Task: estimate the r²SCAN result for Sc2Zr (space group Cmcm, orthorhombic).
Answer: Sc 3d PDOS per atom integrated over occupied states 1.8, centre of gravity of the occupied Sc 3d states with respect to the Fermi energy -0.92 eV, Zr 4d PDOS per atom integrated over occupied states 3.3 and centre of gravity of the occupied Zr 4d states with respect to the Fermi energy -1.03 eV

Task: estimate the r²SCAN result for the B interstitial (B_i) in melt-quenched amorphous O60Zn20Sn20 (average over sites) (remark: the same calculation in HSE06 failed its lab check; a learned potential made the glass; only 2 of 6 sites gave a value).
Answer: E(3+/2+) - E_VBM 1.41 eV and E(2+/1+) - E_VBM 0.80 eV

Q: What does SevenNet-l3i5+D3(BJ) (machine-learned potential) give for Al5InGa2Sb4As4 (space group P1, triclinic)?
A: The K_0 is 59 GPa.

Q: What does r²SCAN give for SrCu2O3 (space group Cmmm)?
A: The T_MFA is 476 K, the Curie–Weiss temperature is -304 K, the bandwidth of spin-wave excitations is 424 meV and the spin-wave velocity v_sw (maximum) is 220 km s⁻¹.